Simulation summary

Task: estimate the DFT-r2SCAN result for tetragonal La-Y-Co-In compound La2YCoIn (space group P4/mmm, no. 123).
Answer: unscreened free-carrier plasma energy ħω_p 3.70 eV, lowest bare plasma energy over all polarisations 2.78 eV, lowest-energy plasmon 11.32 eV, solar absorptance of an opaque sample 43 %, visible light transmittance of a 10 nm film 28 % and hyperbolic window width 0.00 eV